First-principles data

Mn2Fe2HfZrSi4 (C222) by DFT (PBEsol) => volume of the unit cell 273.1 Å³, number of formula units Z 2, volume per atom 13.65 Å³
CaBiSbO6 (#149) by r2SCAN meta-GGA => cell volume (9 atoms) 126.5 Å³